Calculations on C11H11CdN3O8 (P-1) with r²SCAN+rVV10 yield a B/G of 2.76, a longitudinal speed of sound of 3.72 km/s, a v_t of 1.84 km/s, an average sound velocity of 2.06 km/s, a Debye temperature T_D of 289 K and a minimum lattice thermal conductivity κ_min of 0.91 W/m·K.
Calculations on ordered AgInTe1.5Se0.5 (C2) with r²SCAN+rVV10 and r²SCAN yield an isotropic average of the electronic dielectric tensor of 9.49.
Calculations on La9Sb16Br3 (P63/m) with r²SCAN+rVV10 yield a bromine electric field gradient (V_zz) of -7.43 ×10²¹ V/m², a Br-site field-gradient asymmetry parameter of 0.63, an abs(C_Q) for Br of 55.4 MHz and a highest Br NQR frequency of 29.5 MHz.
With linear response in r²SCAN, we obtain for the barium ruthenium germanide BaRu2Ge2 (Fddd) a λ_e-ph of 0.20.